WC run on Zr3Sc3Rh4In6 (Amm2) finished: computed band gap = 0.00 eV
LAK run on ordered In₀.₈Al₀.₂Sb (I4̄m2) (remark: doubtful: it includes the strain energy of another functional's geometry) finished: formation energy = -0.28 eV/atom
r2SCAN+U run on Sr₆Mn₂Fe₂O₁₃ (Cmmm), O self-interstitial (Oᵢ) finished: binding energy of one added O atom = 0.55 eV, volume that one added O atom takes up = -3.3 Å³, change of the cell's net moment with one O atom added = 0.00 μB, size of the change of volume on adding one O atom = 3.3 Å³
r2SCAN run on Li₃Sc₃Ag₃Al₂Ga (Imm2), -0.5% biaxial strain in the (001) plane finished: longest distance from Ga to its first shell of neighbours = 2.812 Å, strain normal to the (001) plane = 0.548 %